[SOGGA] NiAuAg2 [R3m]: magnetic moment = 0.29 μB/formula unit
[r²SCAN] cubic Ba2BiPaO6 [Fm-3m, #225]: magnetic moment = 0.00 μB/formula unit
[r²SCAN] orthorhombic YPtGe [Pnma, #62]: magnetic moment = 0.00 μB/formula unit
[r²SCAN] tetragonal CaNiPN [P4/nmm, #129]: magnetic moment = 0.00 μB/formula unit